Within r2SCAN+D3(BJ)-ATM, orthorhombic F1 In1 O1 (#70) is found to have a volume of the unit cell of 602.6 Å³ and a number of formula units Z of 16.
Within r2SCAN, orthorhombic Al1 B2 Sb3 (#20) is found to have a volume of the conventional unit cell (24 atoms) of 518.9 Å³.
orthorhombic Ga1 In1 P2 (#59) was studied in PBEsol, where its volume of the conventional unit cell equals 177.1 Å³ and its number of formula units Z equals 2.
Hf2FeSi2 (C2/m) was studied in r2SCAN, where its volume of the conventional unit cell equals 313.0 Å³, its number of formula units Z equals 4 and its volume per atom equals 15.65 Å³.
cubic Co8 Fe1 Mn3 Si4 (#221) was studied in r2SCAN, where its unit cell volume (Z = 1) equals 174.4 Å³.
V3O7 (P-1) was studied in r2SCAN+U, where its volume of the unit cell (Z = 2) equals 230.0 Å³ and its volume per atom equals 11.50 Å³.
Within PBEsol, tetragonal Co2 Ge1 La1 Si1 (#107) is found to have a cell volume of 160.5 Å³ and a number of formula units Z of 2.
tetragonal Pd1 Ta5 W4 (#123) was studied in EAM (force field), where its unit cell volume equals 169.6 Å³ and its number of atoms in the cell equals 10.
tetragonal Cl6 Cs1 K1 Sn1 (#119) was studied in PBEsol, where its cell volume V equals 524.4 Å³ and its number of atoms in the cell equals 18.
Within r2SCAN, orthorhombic Mg1 Sn2 Y3 (#31) is found to have a cell volume (Z = 2) of 331.2 Å³.
orthorhombic Be4 F6 O1 (#31) was studied in r2SCAN+rVV10, where its cell volume (Z = 2) equals 217.1 Å³ and its volume per atom equals 9.870 Å³.
Al4PAsSb2 (P3m1) was studied in PET-MAD-S 1.6 (machine-learned potential), where its conventional cell volume equals 203.9 Å³ and its number of atoms in the cell equals 8.